First-principles data

We ran derived from diffusion Monte Carlo on cohesion (with LDA's fixed nodes) and from the RPA on formation and cohesion (on r2SCAN's orbitals) on zinc-blende boron nitride and found that its cohesive-energy deficit in the random-phase approximation (RPA) is 0.35 eV atom⁻¹.
We ran optB86b-vdW on Hf2Pb (space group Cmcm) (on the lattice of Ti2Pb) and found that its density of electronic states g(E) within roughly 0.2 eV on either side of the Fermi level is 0.681 states/eV per atom.
We ran r2SCAN+rVV10 on AgCuHgI4 (space group P222) and found that its formation energy per atom is -0.26 eV atom⁻¹.
We ran HSE06 on K3TlSc2S6 (space group P-3m1) and found that its calculated direct gap E_g^dir is 2.35 eV and its density is 3.52 g/cm³.
When Ag2Tl2S3Se (space group C2) is calculated with WC, the calculated band-gap energy is 0.00 eV.
We ran r2SCAN on In2GaAlSe4 (space group C2) (+4.5% biaxial strain in the (001) plane, other dimensions held) and found that its strain energy E_s is 19.83 meV atom⁻¹ and its average in-plane stress (σ_xx + σ_yy)/2 (tensile > 0) is 2.298 GPa.
We ran HSE06 on a (001) slab of ZnSn2O5 (space group Cmcm) (top layer O, then SnO, from the bulk band edges) and found that its surface ionization potential (IP) is 7.54 eV.
When amorphous Si76H18C6 at 2.363 g/cm³ is calculated with r2SCAN+rVV10 (remark: a learned potential made the glass; the alloy has partly unmixed; this method failed its lab check; its conductivities tend to be low), the Allen–Feldman thermal conductivity κ_AF at T = 100 K is 0.389 W m-1 K-1, the Allen–Feldman thermal conductivity κ_AF at T = 150 K is 0.507 W m-1 K-1, the Allen–Feldman thermal conductivity κ_AF at T = 200 K is 0.577 W m-1 K-1, the Allen–Feldman thermal conductivity κ_AF at T = 250 K is 0.619 W m-1 K-1, the Allen–Feldman thermal conductivity κ_AF at T = 400 K is 0.676 W m-1 K-1 and the Allen–Feldman thermal conductivity κ_AF at T = 500 K is 0.691 W m-1 K-1.
We ran HSEsol on a neutral vacant Pd site (VPd) (site 2 of 3) in Ca4RhPd3 (space group P4/mmm) (32-atom cell) and found that its density of electronic states g(E) within roughly 0.4 eV on either side of the Fermi level is 0.309 states/eV per atom.
When YInTe2 (space group R-3m) is calculated with r2SCAN, the Debye-averaged speed of sound is 2.09 km s⁻¹, the maximum speed of sound in any direction is 3.75 km s⁻¹, the slowest speed of sound in any crystal direction is 1.55 km s⁻¹, the characteristic acoustic impedance of the polycrystalline material is 18.2 MRayl and the Cahill minimum thermal conductivity κ_min at 300 K is 0.37 W m-1 K-1.
We ran r2SCAN on Ti4PdC2 (space group Cmcm) and found that its shear modulus G is 102 GPa, its Young's modulus of elasticity is 260 GPa, its transverse contraction ratio is 0.27, its density is 5.86 g/cm³, its bulk modulus of elasticity is 192 GPa and its universal anisotropy factor A_U is 0.15.
When O vacancy in MgCoBO4 (space group Pnma) (site 4c at 0.05 0.25 0.74) is calculated with HSE06 (remark: further charges may be stable), the (+1/0) defect level above the top of the valence band is 2.62 eV and the (+1/0) defect level below the bottom of the conduction band is 1.79 eV.
When Ba3Ag2Al7 (space group R-3m) is calculated with r2SCAN, the ε_1 at 633 nm is -4.9 and the absorptive part ε_2 of the complex permittivity for 633 nm light is 21.
When Na3CeY2O6 (space group C2/m) is calculated with r2SCAN+U, the electron m* at 16° relative to [101] is 1.2 mₑ, the electron effective mass along [010] is 1.3 mₑ and the electron m* at 14° relative to [10−1] is 1.3 mₑ.
When Ca2Ag3TaO6 (space group C2/m) is calculated with HSE06, the ion-clamped dielectric constant is 4.37, the index of refraction (n) is 2.09, the birefringence Δn is 0.035, the sub-bandgap reflectance is 0.125 and the α_e is 23.2 Å³ per formula unit.
We ran r2SCAN+rVV10 on Ga3Cl7 (trigallium heptachloride) (space group Pna2_1) and found that its shear modulus G is 5.6 GPa, its Young's modulus of elasticity is 14.6 GPa, its transverse contraction ratio is 0.29, its density is 2.88 g/cm³, its bulk modulus of elasticity is 11.7 GPa and its universal anisotropy factor A_U is 1.4. Experiment gives Ga3Cl7 (Pna21) a density of 2.74 g/cm³.
When free holes in Li8Pb3 (space group R-3m) is calculated with HSE06+SOC, the maximum S²σ/τ at 900 K is 0.88 ×10¹⁰ W/(m K² s).
When AlNbO4 (aluminum niobate) (space group Cmmm) (+3% uniaxial strain along [100]) is calculated with PBEsol, the lowest Γ-point phonon frequency excluding acoustic modes (imaginary reported as negative) is 91.52 cm⁻¹.
We ran r2SCAN+rVV10 on a (100) slab of BaAg4Te3 (space group P4/mmm) (top layer half a plane of Ag2Te2, then BaAg2Te) and found that its out-of-plane displacement of outer silver atoms (positive away from the slab centre) is -0.51 Å and its out-of-plane displacement of outer tellurium atoms (positive away from the slab centre) is -0.01 Å.
We ran r2SCAN on Mg9ZnIn2 (space group P4/mmm) and found that its R(450 nm) is 84 %, its R(550 nm) is 82 %, its R(633 nm) is 87 % and its R(650 nm) is 87 %.
When free holes in TiRuGe (space group Ima2) is calculated with r2SCAN+SOC (remark: The undoped crystal's own electrons and holes change the coefficient by 10 μV/K or more up to 10²¹ per cm³ at 300 K, up to 10²¹ at 600 K and up to 10²¹ at 900 K, and the second set's often at heavier doping and lower temperature too. Those values, of which some even have their sign reversed, hang on the overlap, and on giving electrons and holes the same relaxation time. HSE06 gives these bands no gap), the Seebeck coefficient (1e+18 cm⁻³ doping, 300 K) is 1 μV/K, the Seebeck coefficient (1e+19 cm⁻³ doping, 300 K) is 1 μV/K, the Seebeck coefficient (1e+20 cm⁻³ doping, 300 K) is 1 μV/K and the Seebeck coefficient (1e+21 cm⁻³ doping, 300 K) is 2 μV/K.
When Ba2ZnAs2 (space group Ibam) is calculated with r2SCAN+rVV10, the average volume of barium atoms by Bader partitioning is 29.4 Å^3, the average volume of zinc atoms by Bader partitioning is 14.6 Å^3 and the average volume of arsenic atoms by Bader partitioning is 38.8 Å^3.
When TaNb6Al (space group Pm-3) is calculated with r2SCAN, the density is 8.88 g/cm³, the energy relative to the most stable decomposition products is -2 meV atom⁻¹, the energy of cohesion is 6.38 eV atom⁻¹ and the total density of states (TDOS) at E_F is 0.86 per eV per atom.
When LiCu2O3 (space group Pmmn) is calculated with r2SCAN, the mean imaginary part of the interband dielectric function from 800 to 2500 nm is 4.4.